Compound & Symmetry & Case & Theory & Remark & Result \\
\hline
tetragonal TaV₂Au₂ & I4/mmm & - & DFT-r2SCAN & - & electric field gradient Vzz at Ta 6.29 ×10²¹ V/m²; asymmetry parameter of the electric field gradient at Ta 0.06; absolute value of the nuclear quadrupole coupling constant of tantalum 482 MHz; maximum tantalum nuclear quadrupole resonance (NQR) frequency 103 MHz; electric field gradient Vzz at V 0.78 ×10²¹ V/m²; asymmetry parameter of the electric field gradient at V 0.16 \\
non-crystalline Ge₂₁Se₂₂.₁S₅₆.₉ (at.%) & - & - & r²SCAN+D3 & a learned potential made the glass & ΔEf -0.135 eV per atom \\
CdGaON & Pca21 & - & DFT-r2SCAN & signs depend on the cell's orientation & ionic Pockels tensor component r33^ion -0.09 pm/V; ionic Pockels tensor component r13^ion -1.76 pm/V; ionic Pockels tensor component r42^ion -0.44 pm/V; ionic Pockels tensor component r51^ion -0.93 pm/V; ionic Pockels tensor component r23^ion -0.74 pm/V \\
monoclinic RbTaO₃ & - & V_Rb center, at (x, y, z) = (0, 0.23, 0), Wyckoff 4g & r²SCAN with HSE06 band edges & - & no. of unpaired e⁻ (charge +2) 1; no. of unpaired e⁻ (charge +1) 0.00; no. of unpaired e⁻ (charge -1) 0.00 \\